Computed values

Au2Nb3Ti3 [No. 155]
functional: DFT (PBEsol)
lowest optical phonon at the zone centre (negative if imaginary): 89.24 cm⁻¹
resistivity from phonons at 300 K (in the basal plane): 61.11 μΩ cm
resistivity from phonons at 300 K (along c): 66.40 μΩ cm
electron-phonon coupling constant λ: 0.307
electrons' mean free path at 300 K: 5.276 nm

NbMg2N3 [No. 15]
functional: r2SCAN meta-GGA
shear modulus: 76 GPa
Young's modulus: 197 GPa